1. PbSSeZn (P3m1): PET-MAD-S 1.6 (machine-learned potential) unit cell volume (Z = 1) 109.7 Å³